Simulation summary

[r2SCAN+rVV10] InBi in P4/nmm: calculated band gap = 0.00 eV
[r2SCAN with spin–orbit coupling] BiAl₂S₄ in P4/nnc, mobile electrons: Seebeck coefficient at 600 K (doping 1e+18 per cm³) = -682 μV/K, Seebeck coefficient at 600 K (doping 1e+19 per cm³) = -484 μV/K, Seebeck coefficient at 600 K (doping 1e+20 per cm³) = -285 μV/K, Seebeck coefficient at 600 K (doping 1e+21 per cm³) = -79 μV/K
[r2SCAN with HSE06 band edges] orthorhombic perovskite SrZrO₃ in Pnma, point defect La_Sr (remark: further charges may be stable): transition level above valence band (+1/0) = 5.15 eV, transition level below conduction band (+1/0) = 0.16 eV
[r2SCAN shifted to the HSE06 gap] CsPb₂IF₄ in P4/mmm: onset of direct absorption at 1 per μm = 3.56 eV, calculated onset above band gap = 0.40 eV, onset of direct absorption at 10 per μm = 4.58 eV, direct absorption at 589 nm = 0.00 per μm, efficiency of an ideal solar cell 0.5 μm thick by direct absorption = 0.9 %